DFT results

[r²SCAN] Ir2SrSi2 [I4/mmm, tetragonal]: bulk modulus = 115 GPa